{"compound": "NaCuO", "space_group": "I4/mmm", "method": "r2SCAN+U", "unit cell volume (24 atoms) [Å³]": 358.1}
{"compound": "Ag₇Cu₃", "space_group": "No. 12", "method": "EAM (force field)", "unit cell volume [Å³]": 315.3, "number of atoms in the cell": 20}
{"compound": "Sr4N2BrF", "space_group": "R-3m", "method": "r²SCAN", "unit cell volume (hexagonal axes) [Å³]": 518.4, "number of atoms in the cell": 24}
{"compound": "FePt2Zn", "space_group": "Pmmm", "method": "r²SCAN", "unit cell volume [Å³]": 56.32, "number of formula units Z": 1, "volume per atom [Å³]": 14.08}
{"compound": "BiPS₃SbSc₆", "space_group": "No. 5", "method": "LDA", "unit cell volume (Z = 2) [Å³]": 461.7}
{"compound": "AsAuIn₄Sb₄", "space_group": "No. 44", "method": "MACE-MPA-0 (machine-learned potential)", "unit cell volume [Å³]": 669.0, "number of atoms in the cell": 20}
{"compound": "Cd2SiGeP3Bi", "space_group": "P1", "method": "PET-MAD-S 1.6+D3(BJ) (machine-learned potential)", "unit cell volume [Å³]": 191.5, "number of atoms in the cell": 8, "volume per atom [Å³]": 23.94}
{"compound": "O₆RhRuSr₂", "space_group": "No. 148", "method": "CHGNet 0.3.0 (machine-learned potential)", "unit cell volume (hexagonal axes, Z = 3) [Å³]": 377.1}
{"compound": "AsBi₂Ca₆N", "space_group": "No. 225", "method": "GGA-PBEsol", "unit cell volume [Å³]": 1084, "number of atoms in the cell": 40}
{"compound": "Ti6N6TeS2", "space_group": "P-31m", "method": "PET-MAD-S 1.6 (machine-learned potential)", "unit cell volume (Z = 1) [Å³]": 193.4}
{"compound": "As₂In₄PSb", "space_group": "No. 82", "method": "GGA-PBEsol", "unit cell volume [Å³]": 463.8, "number of atoms in the cell": 16, "volume per atom [Å³]": 28.99}
{"compound": "Cu₂₉Se₁₆", "space_group": "No. 1", "method": "r²SCAN", "unit cell volume (Z = 1) [Å³]": 804.6}
{"compound": "cubic double perovskite barium iron molybdate", "method": "r²SCAN", "unit cell volume [Å³]": 524.8, "number of atoms in the cell": 40}
{"compound": "BCNa", "space_group": "No. 194", "method": "TM", "unit cell volume (Z = 2) [Å³]": 56.40}
{"compound": "CuF₆Ga", "space_group": "No. 14", "method": "GGA-PBE", "unit cell volume [Å³]": 196.6, "number of formula units Z": 2}
{"compound": "Cu₃Ni", "space_group": "No. 139", "method": "EAM (force field)", "unit cell volume (Z = 2) [Å³]": 94.10}